{"compound": "potassium lutetium double phosphate", "space_group": "P2_1/m, No. 11", "method": "r2SCAN meta-GGA", "elastic constant (C11) [GPa]": 65.6, "elastic constant (C12) [GPa]": 27.7, "elastic constant (C13) [GPa]": 18.9, "elastic constant (C22) [GPa]": 153, "elastic constant (C23) [GPa]": 32.5, "elastic constant (C33) [GPa]": 116}
{"compound": "GeInO3", "space_group": "C2/c, No. 15", "method": "r2SCAN meta-GGA", "elastic constant (C11) [GPa]": 150, "elastic constant (C12) [GPa]": 81.8, "elastic constant (C13) [GPa]": 61.9, "elastic constant (C22) [GPa]": 155, "elastic constant (C23) [GPa]": 67.3, "elastic constant (C33) [GPa]": 165}
{"compound": "arsenic anhydride", "space_group": "P2_12_12_1, No. 19", "method": "r2SCAN meta-GGA", "elastic constant (C44) [GPa]": 74.7, "elastic constant (C55) [GPa]": 71.3, "elastic constant (C66) [GPa]": 73.5}
{"compound": "lithium chromium diphosphate", "space_group": "P2_1, No. 4", "method": "r²SCAN+U and HSE06", "elastic constant (C44) [GPa]": 70.6, "elastic constant (C55) [GPa]": 49.1, "elastic constant (C66) [GPa]": 78.2, "elastic constant (C15) [GPa]": -29.0, "elastic constant (C25) [GPa]": -26.0, "elastic constant (C35) [GPa]": -24.9}
{"compound": "AgCuSnTe3", "space_group": "P2_1/m, No. 11", "method": "r²SCAN+rVV10", "elastic constant (C11) [GPa]": 74.4, "elastic constant (C12) [GPa]": 43.1, "elastic constant (C13) [GPa]": 16.1, "elastic constant (C22) [GPa]": 94.9, "elastic constant (C23) [GPa]": 37.0, "elastic constant (C33) [GPa]": 77.1}
{"compound": "Au2CaIn2Mg2", "space_group": "R-3m, No. 166", "method": "r2SCAN meta-GGA", "elastic constant (C11) [GPa]": 131, "elastic constant (C12) [GPa]": 66.1, "elastic constant (C13) [GPa]": 33.6, "elastic constant (C33) [GPa]": 44.1, "elastic constant (C44) [GPa]": 23.6, "elastic constant (C14) [GPa]": -4.2}
{"compound": "Al2Mg3Sr", "space_group": "C2/m, No. 12", "method": "r2SCAN meta-GGA", "elastic constant (C46) [GPa]": -0.4}
{"compound": "LaO8Rh4", "space_group": "R-3m, No. 166", "method": "r2SCAN meta-GGA", "elastic constant (C11) [GPa]": 282, "elastic constant (C12) [GPa]": 96.6, "elastic constant (C13) [GPa]": 66.6, "elastic constant (C33) [GPa]": 131, "elastic constant (C44) [GPa]": 39.0, "elastic constant (C14) [GPa]": -16.9}
{"compound": "TiTa6Rh", "space_group": "Amm2", "method": "r2SCAN meta-GGA", "elastic constant (C11) [GPa]": 290, "elastic constant (C12) [GPa]": 153, "elastic constant (C13) [GPa]": 171, "elastic constant (C22) [GPa]": 293, "elastic constant (C23) [GPa]": 146, "elastic constant (C33) [GPa]": 302}
{"compound": "BaNNi", "space_group": "Pnma, No. 62", "method": "r2SCAN meta-GGA", "elastic constant (C11) [GPa]": 101, "elastic constant (C12) [GPa]": 42.4, "elastic constant (C13) [GPa]": 51.9, "elastic constant (C22) [GPa]": 96.0, "elastic constant (C23) [GPa]": 44.8, "elastic constant (C33) [GPa]": 85.2}
{"compound": "triiron silicide", "space_group": "P6_3/mmc, No. 194", "method": "r2SCAN meta-GGA", "elastic constant (C11) [GPa]": 267, "elastic constant (C12) [GPa]": 138, "elastic constant (C13) [GPa]": 87.6, "elastic constant (C33) [GPa]": 350, "elastic constant (C44) [GPa]": 37.0}
{"compound": "CrNiPt2", "space_group": "P4/mmm, No. 123", "method": "r2SCAN meta-GGA", "elastic constant (C11) [GPa]": 333, "elastic constant (C12) [GPa]": 170, "elastic constant (C13) [GPa]": 165, "elastic constant (C33) [GPa]": 311, "elastic constant (C44) [GPa]": 138, "elastic constant (C66) [GPa]": 154}
{"compound": "C15H14N2O", "space_group": "P-1, No. 2", "method": "r²SCAN+rVV10", "elastic constant (C45) [GPa]": -1.1, "elastic constant (C46) [GPa]": -1.2, "elastic constant (C56) [GPa]": 2.3}
{"compound": "AlB2Ta5", "space_group": "I4/mcm, No. 140", "method": "r2SCAN meta-GGA", "elastic constant (C11) [GPa]": 446, "elastic constant (C12) [GPa]": 118, "elastic constant (C13) [GPa]": 135, "elastic constant (C33) [GPa]": 395, "elastic constant (C44) [GPa]": 167, "elastic constant (C66) [GPa]": 147}
{"compound": "Ti4InGeN2", "space_group": "P-6m2", "method": "r2SCAN meta-GGA", "elastic constant (C11) [GPa]": 262, "elastic constant (C12) [GPa]": 88.0, "elastic constant (C13) [GPa]": 127, "elastic constant (C33) [GPa]": 278, "elastic constant (C44) [GPa]": 115}
{"compound": "SnP2O7", "space_group": "P-1", "method": "r2SCAN meta-GGA", "elastic constant (C11) [GPa]": 97.6, "elastic constant (C12) [GPa]": 46.1, "elastic constant (C13) [GPa]": 13.0, "elastic constant (C22) [GPa]": 101, "elastic constant (C23) [GPa]": 3.6, "elastic constant (C33) [GPa]": 91.1}